rhombohedral NaLiGeTeO₆ (R3, No. 146), -2% biaxial strain in the (0001) plane; HSE06; calculated smallest direct gap: 5.706 eV; energy relative to the unstrained cell: 11.21 meV/atom; mean in-plane stress, positive in tension: -7.463 GPa